Simulation summary

| formula | symmetry | theory | result |
|---|---|---|---|
| Li4Ba2SrP4 | Immm | DFT-r2SCAN | E_hull 6 meV/atom; atomization energy per atom 3.40 eV per atom; ρ 3.61 g/cm3 |
| Br6CeI2 | C2/c | r2SCAN+rVV10 | E_hull 60 meV/atom; atomization energy per atom 2.74 eV per atom; ρ 4.19 g/cm3; ΔEf with SOC -0.951 eV per atom |